DFT results

formula; space group; method; result
antiperovskite Sc3InN; Pm-3m, #221; r2SCAN meta-GGA; "unit cell volume (5 atoms) 88.35 Å³; volume per atom 17.67 Å³"
TaI2ClF6; C2/c; r2SCAN meta-GGA; "unit cell volume 942.4 Å³; number of atoms in the cell 40; volume per atom 23.56 Å³"
calcite-type GaBO3; R-3c, #167; r2SCAN meta-GGA; "unit cell volume (hexagonal axes) 257.1 Å³; number of atoms in the cell 30; volume per atom 8.570 Å³"
NiPtAl2; P4/mmm; DFT (PBEsol); "unit cell volume 52.59 Å³; number of formula units Z 1"
PaIr2Ga; Pmma; r2SCAN meta-GGA; "unit cell volume (8 atoms) 149.4 Å³; volume per atom 18.67 Å³"
Y3C2I; P-3m1, #164; MACE-MPA-0 (machine-learned potential); "unit cell volume 128.7 Å³; number of formula units Z 1"
Hg2SeS; Cmmm, #65; r2SCAN meta-GGA; "unit cell volume 466.9 Å³; number of formula units Z 4; volume per atom 29.18 Å³"
GaAl3Sb4; P-4m2; PET-OMat-S (machine-learned potential); "unit cell volume 241.5 Å³; number of formula units Z 1"
Al4As3PO16; I-4, #82; MACE-MPA-0+D3(BJ) (machine-learned potential); "unit cell volume (Z = 2) 779.8 Å³; volume per atom 16.25 Å³"
CaCu3B2; P6/mmm, #191; DFT (PBEsol); "unit cell volume 70.23 Å³; number of formula units Z 1"
Sc2In2Ga3N7; R3m, #160; r2SCAN meta-GGA; "unit cell volume (hexagonal axes) 456.8 Å³; number of atoms in the cell 42"
Sc5As4S; I4/mmm, #139; PET-OMat-S (machine-learned potential); "unit cell volume 402.5 Å³; number of formula units Z 2"
AlSCl; P21/m; PET-OMat-S+D3(BJ) (machine-learned potential); "unit cell volume (Z = 2) 144.0 Å³; volume per atom 24.00 Å³"
CoNi5Al9; R3, #146; r2SCAN meta-GGA; unit cell volume (hexagonal axes, 45 atoms) 605.6 Å³
Au2SiSb; R3m, #160; MACE-MPA-0 (machine-learned potential); unit cell volume (hexagonal axes, Z = 3) 253.6 Å³
NiCu; R-3m, #166; TM; "unit cell volume (hexagonal axes) 129.5 Å³; number of atoms in the cell 12"
TaCoRh; C2/m, #12; PET-OMat-S (machine-learned potential); unit cell volume (12 atoms) 168.8 Å³
La4CoNi3O10; P-1; PET-OMat-S (machine-learned potential); "unit cell volume 236.4 Å³; number of atoms in the cell 18; volume per atom 13.13 Å³"
Mg5Ag5Zn2; R-3m, #166; r2SCAN meta-GGA; unit cell volume (hexagonal axes, 36 atoms) 651.6 Å³
VMo5Ge2; P-4m2; r2SCAN meta-GGA; "unit cell volume 117.7 Å³; number of formula units Z 1"
PmP2O6Br; P43212, #96; r2SCAN meta-GGA; unit cell volume (40 atoms) 718.0 Å³
MgTiRh4Zn2; P4/mmm; DFT-LDA; unit cell volume (8 atoms) 106.9 Å³
MnPb; P213; r2SCAN meta-GGA; "unit cell volume 178.8 Å³; number of formula units Z 4"
MoZn; I4/mmm, #139; r2SCAN meta-GGA; "unit cell volume (16 atoms) 237.4 Å³; volume per atom 14.84 Å³"